Computed values

Crystal; Symmetry; Case; Theory; Remark; Total magnetic moment per atom [μ_B/atom]
Al2 Fe1 Rh3 Ti1 Zn1; Pmm2, No. 25; -; DFT (r2SCAN); -; 0.00
Co1 Mn2 Sn3; Cmmm, No. 65; -; DFT-LDA; -; 0.77
Co5 Ni1; Pm, No. 6; -; DFT (PBEsol); doubtful: it relaxed to a cell whose proportions differ from the given one's by over 8%; 1.41
Bi1 Ir1 Zr1; F-43m, No. 216; -; DFT (r2SCAN); -; 0.00
O5 V2; C2, No. 5; -; r2SCAN+rVV10; -; 0.00
H2 O3 V1; C2/c, No. 15; -; r2SCAN+U+rVV10; -; 0.17
Li1 Lu1 O2; I41/amd, No. 141; -; DFT (r2SCAN); -; 0.00
Cl3 Li1 S1 Ti1; P-31m, No. 162; -; rev-vdW-DF2; -; 0.00
Li2 O2 Pt1; Immm, No. 71; -; DFT (r2SCAN); -; 0.00
CuSi2N3; Cmc21; -; hybrid DFT (HSE06); -; 0.00
B1 N1 Nb2; Cmcm, No. 63; -; DFT (r2SCAN); -; 0.00
Cu7 Ni4 Pd1; P-1, No. 2; -; DFT (r2SCAN); -; 0.00
ZrTiMoMn3; P63mc; -; DFT (r2SCAN); -; 0.00
Al2 Co3 Ga2 Mn1; P4/mmm, No. 123; P4/mmm-type order, 8% pairs of dissimilar atoms; DFT (PBEsol); -; 0.26
Rb3GdAs2S8; C2/c; -; r2SCAN+rVV10; -; 0.50
Cu2 La2 O6 Sr1; I4/mmm, No. 139; -; r2SCAN+U; -; 0.00